Simulation summary

Compound & Functional & Remark & Result \\
\hline
film of HfN0.52O1.22 on 4H-SiC & r²SCAN with hybrid band edges & a learned potential made the glass; this method failed a lab check: barrier for electrons & ΔEc (HfN0.52O1.22 relative to 4H-SiC) 0.113 eV \\
δ-NbN(100) on an orthorhombic barium titanate (100) substrate & r²SCAN+rVV10 with HSE06 band edges & this method failed a lab check: a barrier's change between two metals on one substrate & electron barrier height 0.17 eV; hole barrier height 3.35 eV \\
palladium(111) on a zinc antimonate (100) substrate & r²SCAN+rVV10 with HSE06 band edges & this method failed a lab check: a barrier's change between two metals on one substrate & electron barrier height 0.26 eV; hole barrier height 2.55 eV \\
Cmcm CrB(010) on Pnma GeS(100) & r²SCAN+rVV10 with HSE06 band edges & this method failed a lab check: a barrier's change between two metals on one substrate & electron barrier height 0.178 eV; hole barrier height 1.51 eV \\
Hf3Te2(001) on a tetragonal hafnium oxide (001) substrate & r²SCAN+rVV10 with HSE06 band edges & this method failed a lab check: a barrier's change between two metals on one substrate & electron barrier height 2.10 eV; hole barrier height 4.21 eV \\
dicobalt silicide (100) on a hexagonal cadmium selenide (11-20) substrate & r²SCAN+rVV10 with HSE06 band edges & this method failed a lab check: a barrier's change between two metals on one substrate & electron barrier height -0.14 eV; hole barrier height 1.59 eV \\
Ni3Sn4/gallium nitride (0001) Schottky junction & r²SCAN with HSE06 band edges & this method failed its lab check & electron barrier height 1.03 eV; hole barrier height 2.12 eV \\
PtCoO2(0001) on a tin(IV) fluoride (001) substrate & r²SCAN+rVV10 with HSE06 band edges & this method failed a lab check: a barrier's change between two metals on one substrate & electron barrier height 0.44 eV; hole barrier height 5.10 eV \\
monolayer α-In2Se3 (tetrahedral In down) on W(111) & r²SCAN+rVV10 with HSE06 band edges & the sheet didn't stay whole; this method failed a lab check: a barrier's change between two contacts, against spectra & electron barrier height 0.42 eV; hole barrier height 1.118 eV \\
NiZn/diamond(110) Schottky junction & r²SCAN with HSE06 band edges & this method failed its lab check & electron barrier height 4.07 eV; hole barrier height 1.23 eV \\
Ti3Pd5/zinc telluride (110) Schottky junction & r²SCAN with HSE06 band edges & this method failed its lab check & electron barrier height 0.95 eV; hole barrier height 1.01 eV \\
Ta2Se3(10-1) on an orthorhombic barium titanate (010) substrate & r²SCAN+rVV10 with HSE06 band edges & this method failed a lab check: a barrier's change between two metals on one substrate & electron barrier height 0.195 eV; hole barrier height 3.32 eV \\
hafnium carbide/aluminum phosphide (110) Schottky junction & r²SCAN with HSE06 band edges & this method failed a lab check: a barrier's change between two contacts on one III–V crystal; this method failed a lab check: a barrier's change between two nitrides or other such compounds on Si or Ge & electron barrier height 0.51 eV; hole barrier height 1.75 eV \\
film of Lu0.7Hf0.3O1.65 on silicon & r²SCAN with hybrid band edges & a learned potential made the glass; this method failed its lab check & ΔEc (Lu0.7Hf0.3O1.65 relative to Si) 1.542 eV; ΔEv (hole barrier) 3.132 eV \\
nickel disilicide (110) on a Ca3AsN(100) substrate & r²SCAN+rVV10 with HSE06 band edges & this method failed a lab check: a barrier's change between two metals on one substrate & electron barrier height 1.66 eV; hole barrier height -0.03 eV \\
diiridium phosphide (110) on a lanthanum hafnate (110) substrate & r²SCAN+rVV10 with HSE06 band edges & this method failed a lab check: a barrier's change between two metals on one substrate & electron barrier height 2.52 eV; hole barrier height 3.38 eV \\